DFT results

crystal	symmetry	functional	remark	magnetic moment [μB/formula unit]
Cu$_3$O$_9$Re$_2$	No. 11	r²SCAN	the magnetic order is undecided	1.00
orthorhombic GaO$_3$Pr	-	r²SCAN	4f moments left out	0.00